Computed values

crystal  space group  theory  cell volume V [Å³]  number of formula units Z
As$_{2}$OZr$_{2}$  No. 12  PBEsol  381.6  4